DFT results

GGA-PBEsol predicts that La2GaSi2 in Immm has a compression modulus of 71 GPa.

r2SCAN meta-GGA predicts that AlZn3Ti4 in Pmmm, No. 47 has a compression modulus of 115 GPa.

r2SCAN+rVV10 predicts that Sn2TeS3 in C2/m, No. 12 has a compression modulus of 32 GPa.

r2SCAN meta-GGA gives ZnSc3O in Pm-3m, No. 221 a compression modulus of 109 GPa.

rev-vdW-DF2 gives inyoite (CaB3O3(OH)5·4H2O) (remark: it relaxed far from the starting structure) a compression modulus of 34 GPa.

r2SCAN meta-GGA predicts that InAgMg5 in P4/mmm, No. 123 has a compression modulus of 46 GPa.

r2SCAN meta-GGA predicts that TaScN2 in P6_3/mmc, No. 194 has a compression modulus of 293 GPa.

r2SCAN meta-GGA predicts that Al2BaSe4 in Cccm, No. 66 has a compression modulus of 31 GPa.